Simulation summary

* YAl3C3 [#194], p-type transport: HSE06+SOC thermopower S with 1e+19 carriers/cm³ at 900 K 324 uV/K, thermopower S with 1e+20 carriers/cm³ at 900 K 184 uV/K, thermopower S with 1e+21 carriers/cm³ at 900 K 87 uV/K
* Ir4CoAl5 [#123]: SevenNet-0 (machine-learned potential) bulk elastic modulus 193 GPa
* RbTmO2 [#166], oxygen monovacancy (V_O): r2SCAN with HSE06 band edges (remark: further charges may be stable; 4f levels left out) double donor level (2+/+) above Ev 2.65 eV, double donor level (2+/+) below Ec 2.51 eV, donor level (+/0) above Ev 4.21 eV, donor level (+/0) below Ec 0.94 eV
* TaZn2In [P4/mmm]: r2SCAN Ta 5d contribution to N(EF) in states per eV per Ta atom 0.58, Zn 3d contribution to N(EF) in states per eV per Zn atom 0.009, In 5s contribution to N(EF) in states per eV per In atom 0.005, In 5p contribution to N(EF) in states per eV per In atom 0.14
* Ba2RhOF6 [#9]: HSE06 computed minimum direct band gap 1.83 eV
* delafossite AgAlO2 [#166], oxygen self-interstitial (O_i): r2SCAN with HSE06 band edges (remark: further charges may be stable) zero-phonon line energy E_ZPL for capture of a hole by the defect with charge -1 2.28 eV, reorganization energy for hole capture by the q = -1 defect 1.10 eV, PL band maximum ħω_max for radiative capture of a VBM hole in charge state -1 1.18 eV, PL band width W(300 K) for hole capture by the -1 state 0.58 eV
* CdGe2O5(010) slab [#2], 9.9 Å thick layer: rVV10 surface ionization potential (IP) 6.84 eV
* Co2Pt2Cu3 [I4mm]: SOGGA D(E) averaged from about 0.2 eV below to about 0.2 eV above EF 0.892 states/eV per atom, spin polarisation in the vicinity of the Fermi level -60.08 %, largest on-site spin moment 1.921 Bohr magnetons
* CrMnCo4 [#12]: r2SCAN formation energy 0.08 eV atom⁻¹
* Ba3Sc2MoO9 [P-3m1]: r2SCAN single-crystal elastic constant C11 262 GPa, single-crystal elastic constant C12 83.3 GPa, single-crystal elastic constant C13 79.5 GPa, single-crystal elastic constant C33 264 GPa, single-crystal elastic constant C44 86.4 GPa, single-crystal elastic constant C14 2.9 GPa
* NaBiVCl6 [#163]: HSE06 maximum absolute local magnetic moment on V (atomic-sphere integration) 2.51 Bohr magnetons
* ScTi9N9 [#2]: PBEsol+DMFT at 600 K spectral weight on magnetic ions normalised to the total at the poorer edge of the DMFT energy gap, assigned 0 if there is no gap or a broad band sets it 0.00 %